{"compound": "CaAl₄S₇", "space_group": "Pmn2₁", "method": "DFT-r2SCAN", "electron effective mass along [100] [m₀]": 0.40, "electron effective mass me* along the c direction [m₀]": 1.1, "effective mass of electrons along the crystallographic b axis [m₀]": 2.1}
{"compound": "KPb₂BiCl₈", "space_group": "P2/m", "method": "r2SCAN+rVV10", "electron effective mass along [101] [m₀]": 0.26, "effective mass of electrons along the crystallographic b axis [m₀]": 3.7, "electron effective mass along [10−1] [m₀]": 4.6}
{"compound": "Na₃Mn₂SbO₆", "space_group": "C2/m", "method": "r2SCAN+U", "effective mass of electrons at an angle of 7° to the normal of the ab plane [m₀]": 0.43, "electron effective mass perpendicular to that direction [m₀]": 0.38}
{"compound": "KLiNpCl6", "space_group": "P-31c", "method": "r2SCAN+rVV10", "effective mass of conduction electrons within the a–b plane [m₀]": 40}
{"compound": "Co₃Mn₃V₂O₁₆", "space_group": "P1", "method": "r2SCAN+U", "electron mass 20° off the c-axis [m₀]": 16, "effective mass mn* for electrons 8° away from the a axis [m₀]": 28, "conduction-band effective mass 21° off the ac-plane normal [m₀]": 48}
{"compound": "TlW2MoO8", "space_group": "P-3m1", "method": "r2SCAN+U", "effective mass of conduction electrons within the a–b plane [m₀]": 1.3, "electron effective mass me* along the c direction [m₀]": 11}
{"compound": "RbNdSe2", "space_group": "R-3m", "method": "r2SCAN+rVV10", "effective mass of conduction electrons within the a–b plane [m₀]": 0.47, "electron effective mass me* along the c direction [m₀]": 0.71}
{"compound": "HgGe2S4", "space_group": "I4/m", "method": "r2SCAN+rVV10", "effective mass of conduction electrons within the a–b plane [m₀]": 0.66, "electron effective mass me* along the c direction [m₀]": 0.33}
{"compound": "LiMn₂TiO₆", "space_group": "P1", "method": "r2SCAN+U", "effective mass mn* for electrons 5° away from the a axis [m₀]": 0.84, "electron mass 4° off the c-axis [m₀]": 1.2, "conduction-band effective mass 5° off the ac-plane normal [m₀]": 12}
{"compound": "Cs₂Ag₂BaCl₆", "space_group": "C2/m", "method": "r2SCAN+rVV10", "CB effective mass me* at 4° from the a* direction [m₀]": 0.42, "effective mass of electrons along the crystallographic b axis [m₀]": 0.51, "electron mass 4° off the c-axis [m₀]": 0.58}
{"compound": "SrLaMnFeO₆", "space_group": "Pmma", "method": "r2SCAN+U", "effective mass of electrons along the crystallographic b axis [m₀]": 0.26, "electron effective mass along [100] [m₀]": 3.3, "electron effective mass me* along the c direction [m₀]": 27}
{"compound": "C₁₅H₉BrMnN₃O₃", "space_group": "P-1", "method": "r2SCAN+rVV10", "effective mass mn* for electrons 7° away from the a axis [m₀]": 3.8, "effective electron mass at 16° to the [01−1] direction [m₀]": 10, "effective electron mass at 23° to the [111] direction [m₀]": 21}
{"compound": "KAcPtO3", "space_group": "C2/m", "method": "DFT-r2SCAN", "effective mass of electrons along the crystallographic b axis [m₀]": 0.14, "electron effective mass along [100] [m₀]": 2.7}
{"compound": "CeMgSbN", "space_group": "P4/nmm", "method": "DFT-r2SCAN", "effective mass of conduction electrons within the a–b plane [m₀]": 8.4, "electron effective mass me* along the c direction [m₀]": 15}
{"compound": "MgSn₅Te₆", "space_group": "C2/m", "method": "r2SCAN+rVV10", "effective mass mn* for electrons 14° away from the a axis [m₀]": 0.17, "effective mass of electrons along the crystallographic b axis [m₀]": 0.24, "effective mass of electrons at an angle of 14° to the normal of the ab plane [m₀]": 0.29}
{"compound": "CsRb₂F₃", "space_group": "Immm", "method": "DFT-r2SCAN", "electron effective mass along [100] [m₀]": 0.46, "effective mass of electrons along the crystallographic b axis [m₀]": 0.46, "electron effective mass me* along the c direction [m₀]": 0.47}
{"compound": "Ca₂MgTeO₆", "space_group": "C2/m", "method": "DFT-r2SCAN", "effective mass of electrons along the crystallographic b axis [m₀]": 0.47, "CB effective mass me* at 12° from the a* direction [m₀]": 0.58, "electron mass 12° off the c-axis [m₀]": 0.67}
{"compound": "C18H34B2FeN2", "space_group": "P-1", "method": "r2SCAN+rVV10", "electron mass 6° off the c-axis [m₀]": 1.9, "effective electron mass at 23° to the [111] direction [m₀]": 5.9, "effective mass mn* for electrons 24° away from the a axis [m₀]": 16}
{"compound": "K₂CdSnCl₆", "space_group": "R3", "method": "r2SCAN+rVV10", "effective mass of conduction electrons within the a–b plane [m₀]": 0.50, "electron effective mass me* along the c direction [m₀]": 0.49}
{"compound": "NaTlCaBr₄", "space_group": "Imma", "method": "r2SCAN+rVV10", "electron effective mass me* along the c direction [m₀]": 0.59, "electron effective mass along [100] [m₀]": 0.72, "effective mass of electrons along the crystallographic b axis [m₀]": 1.8}
{"compound": "CsSBr₂", "space_group": "C2", "method": "r2SCAN+rVV10", "effective electron mass at 9° to the [10−1] direction [m₀]": 5.7, "effective mass of electrons along the crystallographic b axis [m₀]": 10, "effective electron mass at 25° to the [101] direction [m₀]": 18}
{"compound": "KLiBeS₂", "space_group": "I-4m2", "method": "DFT-r2SCAN", "effective mass of conduction electrons within the a–b plane [m₀]": 0.38, "electron effective mass me* along the c direction [m₀]": 0.78}
{"compound": "CsKTlCl₃", "space_group": "P2₁/m", "method": "r2SCAN+rVV10", "effective mass of electrons along the crystallographic b axis [m₀]": 0.55}
{"compound": "Ba₃CaO₄", "space_group": "Amm2", "method": "DFT-r2SCAN", "electron effective mass me* along the c direction [m₀]": 0.75, "electron effective mass along [100] [m₀]": 0.88, "effective mass of electrons along the crystallographic b axis [m₀]": 0.93}
{"compound": "KAuS₂", "space_group": "P4/mbm", "method": "r2SCAN+rVV10", "effective mass of conduction electrons within the a–b plane [m₀]": 2.8, "electron effective mass me* along the c direction [m₀]": 0.29}
{"compound": "Li₂Mn₂OF₆", "space_group": "P-1", "method": "r2SCAN+U", "CB effective mass me* at 10° from the a* direction [m₀]": 19, "effective electron mass at 15° to the [01−1] direction [m₀]": 48}
{"compound": "Cu₂SiS₃", "space_group": "Fdd2", "method": "DFT-r2SCAN", "electron effective mass me* along the c direction [m₀]": 0.28, "electron effective mass along [100] [m₀]": 0.29, "effective mass of electrons along the crystallographic b axis [m₀]": 0.47}
{"compound": "CuCd₂Cl₆", "space_group": "C2/m", "method": "r2SCAN+rVV10", "effective mass of electrons along the crystallographic b axis [m₀]": 1.5, "effective mass mn* for electrons 6° away from the a axis [m₀]": 1.7, "effective mass of electrons at an angle of 6° to the normal of the ab plane [m₀]": 18}
{"compound": "CeAcPa₂O₈", "space_group": "I-4m2", "method": "DFT-r2SCAN", "effective mass of conduction electrons within the a–b plane [m₀]": 3.1, "electron effective mass me* along the c direction [m₀]": 6.2}
{"compound": "Bi₃GaSe₆", "space_group": "Cmc2₁", "method": "r2SCAN+rVV10", "electron effective mass along [100] [m₀]": 0.20, "effective mass of electrons along the crystallographic b axis [m₀]": 0.28, "electron effective mass me* along the c direction [m₀]": 0.93}
{"compound": "K2AuBi", "space_group": "Cmcm", "method": "r2SCAN+rVV10", "electron effective mass me* along the c direction [m₀]": 0.18, "electron effective mass along [100] [m₀]": 0.64, "effective mass of electrons along the crystallographic b axis [m₀]": 0.89}
{"compound": "AgGeF₅", "space_group": "C2/c", "method": "DFT-r2SCAN", "electron effective mass along [101] [m₀]": 0.52, "electron effective mass perpendicular to that direction [m₀]": 0.54}